Simulation summary

DFT-r2SCAN predicts that Hf3Ge2P (Immm, no. 71) has a hafnium 5d occupation number per atom of 3.0, an occupied Hf 5d band centre relative to EF of -3.34 eV, a germanium 4s occupation number per atom of 1.3, an occupied Ge 4s band centre relative to EF of -9.31 eV, a germanium 4p occupation number per atom of 3.1 and an occupied Ge 4p band centre relative to EF of -3.01 eV. DFT-r2SCAN gives Ti4Nb2In (C2/m, no. 12) an indium 5p occupation number per atom of 2.7 and an occupied In 5p band centre relative to EF of -2.81 eV. DFT-r2SCAN predicts that La5N4F (Immm, no. 71) has a fluorine 2p occupation number per atom of 5.4 and an occupied F 2p band centre relative to EF of -8.57 eV. DFT-r2SCAN gives ScRh2PtB (P4/mmm, no. 123) a scandium 3d occupation number per atom of 1.6, an occupied Sc 3d band centre relative to EF of -3.02 eV, a rhodium 4d occupation number per atom of 8.4, an occupied Rh 4d band centre relative to EF of -2.90 eV, a platinum 5d occupation number per atom of 8.9 and an occupied Pt 5d band centre relative to EF of -4.31 eV.